DFT results

When Ca2BiScO6 in P21/c (partner: Ag(111), face: (1 0 0)) is calculated with r²SCAN, the W_adh with Ag(111) (DFT, r²SCAN) is 1.21 J/m2.